At the DFT-PBEsol level, Ta₈Au (C2/m) shows a unit cell volume of 315.7 Å³ and a number of atoms in the cell of 18.
According to DFT-PBEsol, LaAu₂GeSi (I4mm) has a volume of the unit cell of 197.0 Å³, a number of atoms in the cell of 10 and a volume per atom of 19.70 Å³.